Calculated properties

| compound | space group | system | theory | remark | result |
|---|---|---|---|---|---|
| L12 PdCu3 | No. 221 | -2% uniaxial strain along [111] | vdW-DF2 | - | electronic DOS in a window of about ±0.2 eV centered on the Fermi energy 0.359 states/eV per atom; mean Fermi speed 7.187 10⁵ m/s; strain energy 2.308 meV atom⁻¹; uniaxial stress (+ tensile, − compressive) -2.553 GPa |
| TiTaRuAl5 | No. 123 | - | r2SCAN | - | electronic DOS in a window of about ±0.2 eV centered on the Fermi energy 0.614 states/eV per atom |
| In2AlP2Sb | No. 156 | - | MS-B86bl | - | electronic DOS in a window of about ±0.2 eV centered on the Fermi energy 0.030 states/eV per atom |
| Ag4PtCu3 | C2/m | - | r2SCAN | - | electronic DOS in a window of about ±0.2 eV centered on the Fermi energy 0.248 states/eV per atom |
| (010)-oriented Ti4Mo surface | No. 11 | 8.7 Å film | PBEsol | - | electronic DOS in a window of about ±0.2 eV centered on the Fermi energy 1.748 states/eV per atom |
| Nb3CoAl3Si2 | No. 189 | - | WC | - | electronic DOS in a window of about ±0.2 eV centered on the Fermi energy 0.467 states/eV per atom |
| cubic BaVO3 | - | +3% uniaxial strain along [111] | PBEsol | - | electronic DOS in a window of about ±0.2 eV centered on the Fermi energy 0.350 states/eV per atom; spin polarisation of the electronic states near the Fermi level 12.37 %; strain energy 10.11 meV atom⁻¹; uniaxial stress (+ tensile, − compressive) 9.284 GPa |
| (0001)-oriented TaRh3 surface | No. 194 | 6.6 Å film | PBEsol | - | electronic DOS in a window of about ±0.2 eV centered on the Fermi energy 1.097 states/eV per atom |
| LaHgGa | P63/mmc | - | HSE06 | - | electronic DOS in a window of about ±0.2 eV centered on the Fermi energy 0.472 states/eV per atom |
| (010)-oriented α-hafnium diantimonide surface | - | 18.7 Å film | SG4 | - | electronic DOS in a window of about ±0.2 eV centered on the Fermi energy 0.498 states/eV per atom |
| Hg5Se4Te | Immm | - | AM05 | doubtful | electronic DOS in a window of about ±0.2 eV centered on the Fermi energy 0.512 states/eV per atom |
| Hf2Ta3Bi4 | No. 8 | - | PBEsol | - | electronic DOS in a window of about ±0.2 eV centered on the Fermi energy 0.609 states/eV per atom |